First-principles data

Ga substituting for B in TaAlB [C2/c] (1 in 10) was studied in DFT-PBEsol, where its density of states within about 0.4 eV of the Fermi level equals 0.361 states/eV per atom.
Within r²SCAN+U, Bi1 Cr1 Ni1 O5 [P-1] is found to have a bulk modulus of 70 GPa.
Ca2 Rh4 Sb3 Zn1 [P-4m2] was studied in DFT-r2SCAN, where its states at the Fermi level equals 0.52 per eV per atom.
Within DFT-r2SCAN, N1 O7 W3 [Amm2] is found to have a least plasma energy over polarisations of 1.57 eV, a ratio of the second-greatest to the greatest of the three principal plasma energies of 0.79, a share of sunlight that a flat surface absorbs of 65 %, a transmittance of daylight through a film 200 nm thick of 20 %, a plasmonic quality −ε1/ε2 at 555 nm of 0.00 and a reflectance at 555 nm of 12 %.
Ga4 Ge1 Ni4 Si1 [C2/m] was studied in SevenNet-0 (machine-learned potential), where its transverse speed of sound in a polycrystal equals 2.034 km/s and its elastic Debye temperature equals 285.7 K.
Within DFT-HSE06, cubic spinel CdIn2O4 (+0.5% [001] uniaxial strain) is found to have a lowest optical phonon at the zone centre (negative if imaginary) of 89.68 cm⁻¹.
Within DFT-r2SCAN, Cu2CdGeSe3S [Cm] is found to have an electron-phonon coupling λ with 0.1 holes per atom in r2SCAN of 0.30, a logarithmic mean energy of the phonons that couple with 0.1 holes per atom in r2SCAN of 11.6 meV, a superconducting temperature by anisotropic theory with 0.1 holes per atom in r2SCAN of 0.0 K and a superconducting temperature with 0.1 holes per atom in r2SCAN of 0.0 K.
Within DFT-r2SCAN, N1 Rh1 Sr2 Zn1 [P4/mmm] is found to have a bulk modulus of 67 GPa.